Computed values

With r2SCAN, quasi-harmonic to first order, at constant pressure, with the electrons' part, if any, we obtain for Hf3TiAl3 (P6mm) a C_P (r²SCAN, T = 300 K) of 163.1 J/(mol K). With r2SCAN, quasi-harmonic to first order, at constant pressure, with the electrons' part, if any, we obtain for ZrV(BO3)2 (R-3) a C_P (r²SCAN, T = 300 K) of 159 J/(mol K). With r2SCAN, we obtain for Ca2Pt4Si3As (P-4m2) an E_above_hull of 62 meV atom⁻¹, an atomization energy per atom of 5.31 eV per atom, an electronic density of states at the Fermi level N(E_F) of 0.42 per eV per atom, an unrenormalized Sommerfeld coefficient γ_0 of 9.9 mJ/(mol K²), a calculated density of 9.44 g/cm³ and a formation energy with SOC of -0.922 eV per atom. With r2SCAN, we obtain for LaRu2Ge2B (P4/mmm) an E_above_hull of 69 meV atom⁻¹, an atomization energy per atom of 5.68 eV per atom, an electronic density of states at the Fermi level N(E_F) of 0.43 per eV per atom, an unrenormalized Sommerfeld coefficient γ_0 of 6.06 mJ/(mol K²) and a calculated density of 8.40 g/cm³.